PET-OMat-S (machine-learned potential) run on Cu2HfSe2Te in C2/m finished: unit cell volume = 563.4 Å³, number of formula units Z = 4, volume per atom = 23.47 Å³